Simulation summary

Task: estimate the derived from the RPA on the spins' coupling (on r²SCAN+U's orbitals) result for hausmannite (Mn₃O₄).
Answer: RPA stabilization energy of the lowest antiferro- or ferrimagnetic order over FM 58 meV per magnetic atom